DFT results

## Al2Fe2GaTe2 (P-3m1), double counting: fixed, bands: r2scan, kelvin: 600, wavelength: 5000
r2SCAN+DMFT at 600 K with no U on the anions and a fixed double counting, paramagnetic, from the conductivity under 0.5 eV results
effective plasma frequency ωp from the DMFT optical spectral weight below 0.5 eV: 2.27 eV

## BeHg3Te4 (I-42m)
PBEsol results
V/N: 31 Å^3/atom

## Ag2BaSe4Si (I-42m), (101) slab, terminated by half a plane of Ba, with Se beneath
r2SCAN+rVV10 results
theoretical band gap at the surface: 0.67 eV

## ordered Hg0.25Cd0.75Te (P-43m), missing Hg atom
HSE06 results
(0/2+) charge transition level above the VBM: 0.24 eV
(0/2+) charge transition level below the CBM: 0.88 eV
(2-/0) charge transition level above the VBM: 0.34 eV
(2-/0) charge transition level below the CBM: 0.78 eV

## Ir2LaYZn (Pmmn), 2 + 2 superlattice
r²SCAN results
mean density of states in a window of roughly ±0.4 eV centred on EF: 0.525 states/eV per atom

## P-3m1 PtTe2(0001) on R-3m RbTbS2(0001)
r2SCAN+rVV10 with HSE06 band edges results
remark: this method failed a lab check: a barrier's change between two metals on one substrate; 4f levels left out
Schottky barrier height for electrons: 2.86 eV
Schottky barrier height for holes: 0.26 eV

## ordered Mg0.25Zn0.75Te (P-43m)
HSE06 results
remark: doubtful: it includes the strain energy of another functional's geometry
energy relative to the composition-weighted average of ZnTe and MgTe in their F-43m forms: 9.870 meV/atom

## ordered Sc0.5Al0.5N (C2/m)
M05-2X results
theoretical Eg: 5.5 eV

## HfIr2Sc (Cmmm)
MACE-MPA-0 (machine-learned potential) results
remark: doubtful: it relaxed to a cell whose proportions differ from the given one's by over 8%
minimum optical phonon frequency ω_min at the Γ point (imaginary modes negative): 58.01 cm-1

## BiLi5O8Si2 (C2)
r²SCAN results
closest Si–O contact distance: 1.61 angstrom
closest Li–O contact distance: 1.88 angstrom
closest Bi–O contact distance: 2.19 angstrom

## CuSnTm (P6_3/mmc), free carriers (electrons)
HSE06 results
largest ratio of power factor to scattering time at 300 K: 0.12 ×10¹⁰ W/(m K² s)
largest ratio of power factor to scattering time at 600 K: 0.54 ×10¹⁰ W/(m K² s)
largest ratio of power factor to scattering time at 900 K: 1.4 ×10¹⁰ W/(m K² s)

## TiSn3O5 (P21/c)
r2SCAN+rVV10 results
D_calc: 5.34 g/cm³
E_coh: 5.34 eV per atom

## BaMoO3 (P4/mmm)
r2SCAN+U results
abs(CQ) for Mo: 1.39 MHz
highest NQR transition frequency for Mo: 0.418 MHz

## NaTaW3O12 (R-3c)
HSE06 results
magnetic moment: 0.0 μB per atom

## SbTi2V (P4_2/mmc), 121Sb Mössbauer spectrum
r²SCAN results
Sb isomer shift relative to InSb: 3.12 mm/s
Sb quadrupole interaction eQV_zz: 2.17 mm/s
electric field gradient (EFG) Vzz at antimony nuclei: -4.94 ×10²¹ V/m²
η of the EFG at Sb: 0.93

## CoFe4Zr (R3m)
MACE-MPA-0 (machine-learned potential) results
formation energy per atom: -0.1 eV per atom